Computed values

G0W0@r²SCAN (with r²SCAN's spin-orbit coupling added) run on cubic Hf3N4 (space group I-43d) finished: calculated energy difference between the lowest direct and fundamental quasiparticle gaps (G₀W₀ including spin–orbit coupling) = 0.00 eV